Simulation summary

- glassy iron-aluminum-silicon-boron (60 at.% Fe, 19 at.% Al, 7 at.% Si and 14 at.% B): DFT-r2SCAN (remark: a learned potential made the glass) harmonic specific heat at 500 K 0.557 J/g·K, harmonic specific heat at 600 K 0.567 J/g·K
- Al3NO3 glass: r²SCAN+rVV10 (remark: a learned potential made the glass) harmonic specific heat at 100 K 0.207 J/g·K, harmonic specific heat at 150 K 0.380 J/g·K, harmonic specific heat at 200 K 0.538 J/g·K, harmonic specific heat at 250 K 0.670 J/g·K, harmonic specific heat at 300 K 0.776 J/g·K, harmonic specific heat at 400 K 0.922 J/g·K
- Sn23.9Al6.3In4.9O64.8 glass: r²SCAN+rVV10 (remark: a learned potential made the glass) harmonic specific heat at 100 K 0.158 J/g·K, harmonic specific heat at 150 K 0.242 J/g·K, harmonic specific heat at 200 K 0.309 J/g·K, harmonic specific heat at 250 K 0.361 J/g·K, harmonic specific heat at 300 K 0.399 J/g·K, harmonic specific heat at 400 K 0.449 J/g·K
- amorphous Ti22Te78 oxide: r²SCAN+rVV10 (remark: a learned potential made the glass) harmonic specific heat at 100 K 0.190 J/g·K, harmonic specific heat at 150 K 0.270 J/g·K, harmonic specific heat at 200 K 0.330 J/g·K, harmonic specific heat at 250 K 0.375 J/g·K, harmonic specific heat at 300 K 0.407 J/g·K, harmonic specific heat at 400 K 0.449 J/g·K
- In28.4Ga11.6O60 glass: r²SCAN+rVV10 (remark: a learned potential made the glass) harmonic specific heat at 100 K 0.173 J/g·K, harmonic specific heat at 150 K 0.251 J/g·K, harmonic specific heat at 200 K 0.312 J/g·K, harmonic specific heat at 250 K 0.356 J/g·K, harmonic specific heat at 300 K 0.387 J/g·K, harmonic specific heat at 400 K 0.427 J/g·K
- amorphous Ge30Si30Se40: r²SCAN+rVV10 (remark: a learned potential made the glass) harmonic specific heat at 500 K 0.388 J/g·K, harmonic specific heat at 600 K 0.392 J/g·K
- amorphous La73Hf27 oxynitride with 6% N: r²SCAN+rVV10 (remark: a learned potential made the glass) harmonic specific heat at 100 K 0.154 J/g·K, harmonic specific heat at 150 K 0.216 J/g·K, harmonic specific heat at 200 K 0.259 J/g·K, harmonic specific heat at 250 K 0.288 J/g·K, harmonic specific heat at 300 K 0.308 J/g·K, harmonic specific heat at 400 K 0.331 J/g·K
- amorphous Fe69Ni21Zr10: DFT-r2SCAN (remark: a learned potential made the glass) harmonic specific heat at 500 K 0.405 J/g·K, harmonic specific heat at 600 K 0.408 J/g·K
- amorphous Hf81Al19 oxide: r²SCAN+rVV10 (remark: a learned potential made the glass) harmonic specific heat at 500 K 0.354 J/g·K, harmonic specific heat at 600 K 0.367 J/g·K
- Ta10W9.4Ba5.8Ti5.2O69.6 glass: r²SCAN+rVV10 (remark: a learned potential made the glass) harmonic specific heat at 500 K 0.383 J/g·K, harmonic specific heat at 600 K 0.397 J/g·K
- SiN:H glass (65 at.% Si, 16 at.% N and 19 at.% H, density 2.004 g/cm³): r²SCAN+rVV10 (remark: a learned potential made the glass) harmonic specific heat at 500 K 0.978 J/g·K, harmonic specific heat at 600 K 1.02 J/g·K
- amorphous Hf62Sc38 oxide: r²SCAN+rVV10 (remark: a learned potential made the glass) harmonic specific heat at 500 K 0.401 J/g·K, harmonic specific heat at 600 K 0.414 J/g·K